Task: estimate the r²SCAN+rVV10 result for hexagonal LiBaSb (space group P63/mmc, no. 194).
Answer: net magnetic moment 0.00 μB per formula unit

Q: What does DFT (PBEsol) give for GdMnInO4 (space group I4mm) (remark: another spin order may be lower)?
A: The net magnetic moment is 10.32 μB per formula unit.